{"compound": "amorphous titanium tantalum niobium oxide (Ta/(Ti+Ta+Nb) = 0.21, Nb/(Ti+Ta+Nb) = 0.19)", "method": "r2SCAN+rVV10", "remark": "a learned potential made the glass", "specific heat capacity in the harmonic approximation at 100 K [J/g·K]": 0.190, "specific heat capacity in the harmonic approximation at 150 K [J/g·K]": 0.296, "specific heat capacity in the harmonic approximation at 200 K [J/g·K]": 0.380, "specific heat capacity in the harmonic approximation at 250 K [J/g·K]": 0.443, "specific heat capacity in the harmonic approximation at 300 K [J/g·K]": 0.490, "specific heat capacity in the harmonic approximation at 400 K [J/g·K]": 0.551}
{"compound": "CoSnNbO6", "space_group": "P-31m", "method": "r2SCAN+U+rVV10", "atomic volume [Å³ per atom]": 10.6}
{"compound": "Ta4Co2N", "space_group": "No. 227", "method": "DFT-r2SCAN", "mean force-constant self-term for Ta [N/m]": 249, "mean force-constant self-term for Co [N/m]": 138, "mean force-constant self-term for N [N/m]": 257}
{"compound": "MgMn2O8", "space_group": "No. 164", "system": "free-standing 2D crystal, 1-layer", "method": "HSEsol", "computed E_g (direct) [eV]": 3.073, "hole effective mass m_h* harmonically averaged over directions [m_e]": 1.837}
{"compound": "Ag3Mn3TiS8", "space_group": "R-3m", "method": "DFT-r2SCAN", "elastic stiffness C11 [GPa]": 120, "elastic stiffness C12 [GPa]": 51.7, "elastic stiffness C13 [GPa]": 54.4, "elastic stiffness C33 [GPa]": 91.8, "elastic stiffness C44 [GPa]": 7.3, "elastic stiffness C14 [GPa]": -10.6}
{"compound": "YIrAsO", "space_group": "No. 129", "method": "DFT-r2SCAN", "O-site V_zz [×10²¹ V/m²]": 0.66, "asymmetry parameter η of the O EFG tensor": 0.00, "unsigned quadrupole coupling constant (QCC) of O [MHz]": 0.408, "highest ν_NQR(O) [MHz]": 0.123}
{"compound": "Hg3Se2Te", "space_group": "No. 25", "method": "rVV10", "remark": "doubtful: it includes the strain energy of another functional's geometry", "ΔH_f [eV/atom]": -0.05}
{"compound": "(100)-oriented La2Mg4IrPd surface", "space_group": "No. 38", "system": "outermost layer Mg, subsurface LaIr and, on the other side, outermost layer Mg, subsurface LaPd", "method": "DFT-r2SCAN", "mean specific surface energy [J/m2]": 0.93, "mean direction-averaged surface stress (tensile positive) [N/m]": 1.1}
{"compound": "Cd2In6Sn2AsP9", "space_group": "No. 1", "method": "DFT-HSE06", "computed VBM–CBM gap [eV]": 1.19}
{"compound": "NaIrH2Cl8", "space_group": "No. 12", "method": "r2SCAN+rVV10", "m_e* (DOS) [m_e]": 16, "electron effective density of states (Nc) at 300 K [cm^-3]": 1.5e+21, "E(next same-spin CB) − E(lowest CB) [eV]": 0.00, "m_h* [m_e]": 4.6, "density of states effective mass of holes [m_e]": 4.6, "effective valence band density of states (300 K) [cm^-3]": 2.5e+20}
{"compound": "BaTi11O20", "space_group": "No. 2", "method": "r2SCAN+U", "energy above hull (E_hull) [meV/atom]": 0.0, "mass per unit volume [g/cm^3]": 4.53}
{"compound": "(0001)-oriented LiCrS2 surface", "space_group": "No. 186", "system": "alternative termination", "method": "DFT-r2SCAN", "remark": "may be polar", "surface energy σ [J/m2]": 1.43}
{"compound": "(100)-oriented BiRhS surface", "space_group": "No. 198", "system": "outermost layer BiS, subsurface Rh, from the bulk band edges", "method": "DFT-r2SCAN", "VBM depth below vacuum [eV]": 4.87}
{"compound": "Ba2Ag2TeSF2", "space_group": "No. 99", "method": "DFT-r2SCAN", "rigidity modulus [GPa]": 23.1, "Young's modulus E [GPa]": 60.3, "Poisson ratio (ν)": 0.30, "mass per unit volume [g/cm^3]": 6.17, "modulus of hydrostatic compression [GPa]": 50.8, "universal anisotropy": 0.76}
{"compound": "Co7Ni2", "space_group": "P-31m", "method": "DFT-r2SCAN", "elastic stiffness C11 [GPa]": 388, "elastic stiffness C12 [GPa]": 155, "elastic stiffness C13 [GPa]": 112, "elastic stiffness C33 [GPa]": 420, "elastic stiffness C44 [GPa]": 85.2, "elastic stiffness C15 [GPa]": 45.7}
{"compound": "PbZr3", "space_group": "I4/mmm", "method": "PET-MAD-S 1.6 (machine-learned potential)", "ΔH_f [eV/atom]": -0.24}
{"compound": "Au2MnGe", "space_group": "Pmma", "method": "DFT-r2SCAN", "atomic volume [Å³ per atom]": 17.7}
{"compound": "monoclinic HfO2", "system": "Mg at the Hf position next to H at an interstitial site", "method": "DFT-HSE06", "remark": "the host may rearrange around Mg_Hf–H_i(+1)", "(+1/-1) level relative to the valence band maximum [eV]": 1.01, "(+1/-1) level's depth below the conduction band minimum [eV]": 4.67}
{"compound": "cubic Laves phase YRh2(111) on a hexagonal Ti2AlC(0001) substrate", "method": "r2SCAN+rVV10", "work per unit area to separate the interface into two free surfaces [J/m2]": 3.66, "minimum atom–atom distance between film and substrate [Å]": 2.60, "work function difference (film minus the substrate) [eV]": -1.44}
{"compound": "SrCa2Mg2In2", "space_group": "No. 166", "method": "DFT-r2SCAN", "ΔH_f [eV/atom]": -0.37}
{"compound": "MgCdMnTe3", "space_group": "No. 156", "method": "r2SCAN+rVV10", "m_e* [m_e]": 1.50}
{"compound": "ScCrRh6", "space_group": "P4/mmm", "method": "DFT-r2SCAN", "plasma energy ħω_p [eV]": 4.22, "r.m.s. Fermi speed [×10⁵ m/s]": 3.23, "electrical resistivity times electron MFP [×10⁻¹⁶ Ω m²]": 10.1, "minimum plasma frequency [eV]": 3.47, "highest plasma frequency ω_p in any direction [eV]": 4.56, "electrical resistivity times electron mean free path (ρ·λ) for transport along the best axis [×10⁻¹⁶ Ω m²]": 9.14}
{"compound": "CuAu-ordered In0.5Ga0.5P", "space_group": "No. 115", "system": "holes", "method": "PBEsol on HSE06 bands+SOC", "high-energy cut-off of the phonon spectrum [meV]": 45}
{"compound": "Sc2Rh5ZnGe2", "space_group": "P4/mbm", "method": "DFT-r2SCAN", "Sc 3d PDOS at E_F (states/eV/Sc atom)": 0.20, "Rh 4d PDOS at E_F (states/eV/Rh atom)": 0.17, "Zn 3d PDOS at E_F (states/eV/Zn atom)": 0.005, "Ge 4s PDOS at E_F (states/eV/Ge atom)": 0.024, "Ge 4p PDOS at E_F (states/eV/Ge atom)": 0.093}